Calculated properties

crystal; symmetry; case; functional; remark; result
ScNbCo4; F-43m; +2% biaxial strain in the (110) plane; LDA; -; DOS near EF (about ±0.2 eV) 1.339 states/eV per atom
CaNi4Au8; C2/m, No. 12; neutral Au interstitial, 26-atom cell; BEEF-vdW; doubtful: a label or description may not fit the structure that was computed; DOS near EF (about ±0.4 eV) 0.672 states/eV per atom